Y3ScGa12 (space group P4/mmm)
functional: DFT-r2SCAN
resistivity times mean free path along worst axis: 10.9 ×10⁻¹⁶ Ω m²

Cs2GeF2Cl4 (space group I4/mmm)
functional: SevenNet-l3i5 (machine-learned potential)
formation energy: -1.89 eV per atom

LiAgZnSiSe3Te (space group P1)
functional: MACE-MPA-0 (machine-learned potential)
bulk modulus: 37 GPa

CeRu2Ge2 (space group I4/mmm)
functional: DFT-r2SCAN
permittivity at 633 nm (ε1): 5.6
permittivity at 633 nm (ε2): 19

Ag<sub>2</sub>B<sub>4</sub>O<sub>7</sub> (space group P-1, no. 2)
functional: DFT-r2SCAN
hole mass (at 27° from a): 23 m_e

Sr<sub>2</sub>FeRuO<sub>6</sub> (space group C2/m, no. 12)
functional: r2SCAN+U and HSE06
static dielectric constant: 35.1

Li2TlAsS4 (space group I-42m)
functional: DFT-HSE06
remark: doubtful
hole mass (harmonic mean over directions): 0.707 m_e

Fm-3m PbSe(100) grown on 6H SiC(10-10)
functional: r2SCAN+rVV10 with HSE06 band edges
valence offset (film less substrate): 1.29 eV